Simulation summary

Q: What does r2SCAN+rVV10 give for zirconium(II) chloride in P-1, #2?
A: The electron effective mass at 5° from the b axis is 1.3 m0, the electron effective mass at 23° from c* is 9.7 m0 and the effective mass of electrons at an angle of 4° to the normal of the (100) plane is 32 m0.